We ran r2SCAN, at 300 K with vibrations on Sc5O7 [C2/m] and found that its r2SCAN volume at room temperature including vibrational effects is 11.06 A^3/atom.

When WNi6Al [P4/mmm] is calculated with r2SCAN, at 300 K with vibrations, the r2SCAN volume at room temperature including vibrational effects is 11.47 A^3/atom.